Compound; Symmetry; Method; Result
tetragonal MgHg2CdTe4; #121; a calculation of effective masses (r2SCAN on HSE06's structure, without spin-orbit coupling); "electron density-of-states effective mass 0.07 mₑ; density of states effective mass of holes mdh 1.40 mₑ; mean hole effective mass mh* 0.61 mₑ; minimum interband spacing to the next-higher band over near-edge electron states 2.02 eV; effective electron mass mn* in the direction of lowest mass 0.08 mₑ; heaviest principal electron mass 0.09 mₑ"
rhombohedral AgZnInF6; #146; r2SCAN+rVV10; "electron density-of-states effective mass 0.46 mₑ; density of states effective mass of holes mdh 23.95 mₑ; minimum interband spacing to the next-higher band over near-edge electron states 4.29 eV; effective electron mass mn* in the direction of lowest mass 0.46 mₑ; heaviest principal electron mass 0.48 mₑ; energy of the lowest opposite-spin conduction state above the conduction band minimum 0.00 eV"